DFT results

| formula | space group | method | result |
|---|---|---|---|
| cubic cadmium peroxide | Pa-3 | PBEsol+D3(BJ) | cell volume V 145.9 Å³; number of atoms in the cell 12 |
| Ca6HfO8 | Fm-3m | r2SCAN+D3(BJ) | cell volume V 854.7 Å³; number of atoms in the cell 60 |
| TaBiV2O10 | P4 | PBE | cell volume V 196.9 Å³; number of formula units Z 1 |
| Hf5AlSn2 | I4/mcm | r2SCAN | cell volume V 671.7 Å³; number of atoms in the cell 32 |
| Ba2P2Se6 (barium hexaselenohypodiphosphate) | P2_1/c | r2SCAN+rVV10 | cell volume V 572.8 Å³; number of atoms in the cell 20; volume per atom 28.64 Å³ |
| BaAg2SiS4 | I-42m | r2SCAN | cell volume V 369.1 Å³; number of atoms in the cell 16 |
| CsCl-type rubidium iodide | Pm-3m | r2SCAN | cell volume V (Z = 1) 87.00 Å³ |
| K2HfSb2 | Ibam | PBE | cell volume V (20 atoms) 813.6 Å³ |